First-principles data

r2SCAN meta-GGA run on B33 HfPt finished: relative increase in electrical resistivity with temperature at 300 K = 0.35 % per K, electrical resistivity at 77 K = 3.9 μΩ cm, resistivity of a 8 nm nanowire along the most favorable of the three axes at 300 K = 23 μΩ cm, electronic mean free path λ at T = 300 K weighted by contribution to the current = 9.8 nm, Drude momentum relaxation time at 300 K = 15 fs, κe (Wiedemann–Franz, 300 K) = 38 W/mK
r2SCAN+rVV10 with HSE06 band edges run on CdSnSbP in Cc, monoclinic, substitutional Ni on the Sn site finished: ZPL of the conduction-band-to-defect transition (initial charge state 0) = 0.31 eV, lattice relaxation energy for electron capture by the 0 charge state = 0.09 eV, vertical emission energy for radiative electron capture by the 0 state = 0.22 eV, emission FWHM at 300 K for electron capture in charge state 0 = 0.16 eV
r2SCAN meta-GGA run on Zr2TiIn in C2/m, monoclinic finished: site-averaged Ti spin moment (incl. induced contributions) = 1.67 μB
SG4 run on Ni3In2Sn in P6/mmm, hexagonal finished: mean density of states in a window of roughly ±0.2 eV centred on EF = 0.556 states/eV per atom
r2SCAN shifted to the HSE06 gap run on Ca4SiN4 in P-1, triclinic finished: photon energy hν at the 1 per micron onset of direct absorption = 3.00 eV, calculated absorption threshold measured from the band-gap energy = 0.31 eV, photon energy hν at the 10 per micron onset of direct absorption = 3.40 eV, absorption coefficient at 589 nm from direct transitions = 0.00 per μm, ideal solar cell efficiency for a 0.5 μm thick absorber with direct absorption only = 4.3 %
r2SCAN meta-GGA run on Zr6Bi2Te in Amm2, orthorhombic finished: shortest Zr–Te bond length = 2.80 angstrom, shortest Zr–Bi bond length = 2.96 angstrom
r2SCAN meta-GGA run on LaCrSe3 in Pnma, orthorhombic finished: net magnetic moment μ = 0.00 μ_B/atom
r2SCAN meta-GGA run on ordered Ba0.25Sr0.75Zn in P4/mmm, tetragonal finished: Ba 5p orbital occupancy per atom = 6.0, centroid of the occupied Ba 5p PDOS (EF = 0) = -13.88 eV, Zn 3d orbital occupancy per atom = 10, centroid of the occupied Zn 3d PDOS (EF = 0) = -7.19 eV
vdW-DF run on LaFCl2 in R3m, rhombohedral finished: calculated band gap = 3.98 eV
r2SCAN with HSE06 band edges run on AgAuF4 (silver tetrafluoroaurate) in I4/mcm, tetragonal, interstitial F finished: (0/−1) CTL above the VBM = 1.52 eV, (0/−1) CTL below the CBM = 1.15 eV
r2SCAN meta-GGA run on Y2ZrN3 in I4/mmm finished: shear modulus μ = 144 GPa, Young's modulus of elasticity = 345 GPa
r2SCAN+rVV10 run on K2AgPbCl5 in Cmc2_1, orthorhombic finished: convex hull distance ΔE_hull = 20 meV atom⁻¹, cohesive energy per atom = 3.28 eV/atom, density = 3.84 g/cc, ΔEf with SOC = -1.611 eV/atom